[r²SCAN] Ta5Fe6Al (space group Immm): volume of the conventional unit cell (Z = 2) = 334.3 Å³, volume per atom = 13.93 Å³
[optB88-vdW] BaAuInAs2 (space group P3m1, No. 156): volume of the conventional unit cell (5 atoms) = 145.2 Å³